r²SCAN gives the 189Os Mössbauer parameters of CsNpOsO6 [Imma, no. 74] an isomer shift δ at the Os site referred to the iridium-189 source of -0.24 mm/s. r²SCAN gives the 189Os Mössbauer parameters of Ra2GdOsO6 [Fm-3m, no. 225] an isomer shift δ at the Os site referred to the iridium-189 source of -0.07 mm/s.